Calculated properties

Compound & Symmetry & System & Theory & Result & experimental value \\
\hline
monoclinic Nb4ErC5 & C2/m, no. 12 & - & r²SCAN & mass density 8.38 g/cm3; decomposition energy (negative if stable) 11 meV per atom; DOS at the Fermi level 0.34 per eV per atom & - \\
α-magnesium sulphate & - & - & r²SCAN & mass density 3.02 g/cm3; decomposition energy (negative if stable) -79 meV per atom; cohesive energy (E_coh) 4.79 eV/atom & density 2.93 g/cm³; MgSO4 (phase not stated): cohesive energy 2708.1 kJ/mol (298 K) \\
rhombohedral lead ferrotantalate (Pb2FeTaO6) & R3, no. 146 & - & r²SCAN & mass density 9.54 g/cm3; decomposition energy (negative if stable) 44 meV per atom; cohesive energy (E_coh) 5.55 eV/atom & - \\
LaAgAu & Pnma & - & r²SCAN & mass density 10.17 g/cm3; cohesive energy (E_coh) 4.04 eV/atom; DOS at the Fermi level 0.61 per eV per atom & - \\
KCaIBr2 & Cmcm & - & r²SCAN+rVV10 & mass density 3.57 g/cm3; decomposition energy (negative if stable) 19 meV per atom; cohesive energy (E_coh) 3.56 eV/atom & - \\
V3PN & Cmcm & - & r²SCAN & mass density 5.99 g/cm3; decomposition energy (negative if stable) 17 meV per atom; cohesive energy (E_coh) 5.49 eV/atom; DOS at the Fermi level 0.63 per eV per atom & - \\
ZrH3 & P63/mmc & - & r²SCAN & mass density 5.14 g/cm3; decomposition energy (negative if stable) 20 meV per atom; cohesive energy (E_coh) 3.63 eV/atom; DOS at the Fermi level 0.33 per eV per atom & - \\
paraelectric SbSI & Pnma & - & r²SCAN+rVV10 & mass density 5.17 g/cm3; cohesive energy (E_coh) 2.82 eV/atom & density 5.33 g/cm³ (308 K, X-ray) \\
tetragonal PbSrBr2F2 & P4mm, no. 99 & - & r²SCAN & mass density 6.14 g/cm3; decomposition energy (negative if stable) 30 meV per atom; cohesive energy (E_coh) 4.13 eV/atom & - \\
orthorhombic PtTbGe2 & Immm, no. 71 & - & GGA-PBE & mass density 10.49 g/cm3; decomposition energy (negative if stable) -23 meV per atom; DOS at the Fermi level 0.33 per eV per atom & - \\
Mn3GeC & Pm-3m & no spin & r²SCAN & mass density 7.89 g/cm3; cohesive energy (E_coh) 3.92 eV/atom; DOS at the Fermi level 1.70 per eV per atom & - \\
orthorhombic InFeCo2Se4 & I212121, no. 24 & - & r²SCAN & mass density 5.41 g/cm3; cohesive energy (E_coh) 3.68 eV/atom; DOS at the Fermi level 0.463 per eV per atom & - \\
ZnVP2O7 & P21/c & - & r²SCAN+U & mass density 3.90 g/cm3; decomposition energy (negative if stable) 14 meV per atom & - \\
monoclinic CeAs5 & P21/m, no. 11 & - & r²SCAN & mass density 5.89 g/cm3; cohesive energy (E_coh) 3.60 eV/atom; DOS at the Fermi level 0.09 per eV per atom & - \\
monoclinic Fe2CoSe4 & P2/c, no. 13 & - & r²SCAN & mass density 4.84 g/cm3; cohesive energy (E_coh) 3.78 eV/atom; DOS at the Fermi level 0.152 per eV per atom & - \\
hexagonal CuCs3O3 & P-62m, no. 189 & - & r²SCAN & mass density 4.89 g/cm3; decomposition energy (negative if stable) 42 meV per atom; cohesive energy (E_coh) 3.18 eV/atom & - \\
orthorhombic CuPt2Fe & Cmmm, no. 65 & - & r²SCAN & mass density 15.44 g/cm3; cohesive energy (E_coh) 5.25 eV/atom; DOS at the Fermi level 0.621 per eV per atom & CuPt2Fe (tulameenite, P4/mmm): density 14.9 g/cm³ \\
K3BP2 & Immm & - & r²SCAN & mass density 1.78 g/cm3; decomposition energy (negative if stable) 15 meV per atom; cohesive energy (E_coh) 3.13 eV/atom & K3BP2 (monoclinic): density 1.802 g/cm³ (single crystal, X-ray density) \\
orthorhombic Bi2YNa3 & Pmn21, no. 31 & - & r²SCAN+rVV10 & mass density 5.46 g/cm3; decomposition energy (negative if stable) 67 meV per atom; cohesive energy (E_coh) 2.78 eV/atom & - \\
tetragonal Zn2Au2Sr & I4/mmm, no. 139 & - & r²SCAN & mass density 9.55 g/cm3; cohesive energy (E_coh) 2.81 eV/atom; DOS at the Fermi level 0.403 per eV per atom & - \\
orthorhombic ErAsSe & Pnma, no. 62 & - & r²SCAN & mass density 8.19 g/cm3; decomposition energy (negative if stable) -26 meV per atom; DOS at the Fermi level 0.01 per eV per atom & - \\
CuCr2O4 & I41/amd & - & r²SCAN+rVV10 & mass density 5.53 g/cm3; decomposition energy (negative if stable) 7 meV per atom; cohesive energy (E_coh) 5.28 eV/atom & density 5.4 g/cm³ (tetragonal, 298 K) \\
monoclinic CuY2LiGe2 & P21/m, no. 11 & - & r²SCAN & mass density 5.65 g/cm3; decomposition energy (negative if stable) 22 meV per atom; cohesive energy (E_coh) 4.35 eV/atom; DOS at the Fermi level 0.15 per eV per atom & - \\
hexagonal CuLi2P & P63/mmc, no. 194 & - & r²SCAN & mass density 3.37 g/cm3; decomposition energy (negative if stable) -56 meV per atom; cohesive energy (E_coh) 3.24 eV/atom; DOS at the Fermi level 0.09 per eV per atom & - \\
RaThBr6 & P42/mcm & - & r²SCAN+rVV10 & mass density 4.96 g/cm3; decomposition energy (negative if stable) 99 meV per atom; cohesive energy (E_coh) 4.19 eV/atom & - \\
orthorhombic Bi2Pd2Ba3S & Cmcm, no. 63 & - & r²SCAN & mass density 7.01 g/cm3; decomposition energy (negative if stable) 203 meV per atom; cohesive energy (E_coh) 3.77 eV/atom; DOS at the Fermi level 0.34 per eV per atom & - \\
trigonal Cu2Ni4PtCo & P3m1, no. 156 & 1/1 SL & GGA-PBEsol & mass density 11.15 g/cm3; average nearest-neighbor distance 2.456 angstrom; a-axis lattice constant 2.546 angstrom; unit-cell parameter c 16.34 angstrom; average distance d_avg from Co to the 12 nearest atoms 2.503 angstrom; average distance d_avg from Pt to the 12 nearest atoms 2.611 angstrom & - \\
rhombohedral SrBaNH & R3m, no. 160 & - & r²SCAN+rVV10 & mass density 4.66 g/cm3; decomposition energy (negative if stable) 11 meV per atom; cohesive energy (E_coh) 3.59 eV/atom & - \\
orthorhombic PdICl & P21212, no. 18 & - & rev-vdW-DF2 & mass density 5.18 g/cm3; decomposition energy (negative if stable) 36 meV per atom & - \\
tetragonal CrScH4 & P4/mmm, no. 123 & - & r²SCAN & mass density 3.59 g/cm3; decomposition energy (negative if stable) 41 meV per atom; cohesive energy (E_coh) 3.17 eV/atom; DOS at the Fermi level 0.17 per eV per atom & - \\
cubic AsBrCl4 & P-43m, no. 215 & - & r²SCAN+D4 & mass density 2.41 g/cm3; decomposition energy (negative if stable) 99 meV per atom & - \\
orthorhombic CdHoCsTe3 & Cmcm, no. 63 & - & GGA-PBE & mass density 5.64 g/cm3; decomposition energy (negative if stable) -15 meV per atom & density 5.977 g/cm³ (orthorhombic, X-ray density) \\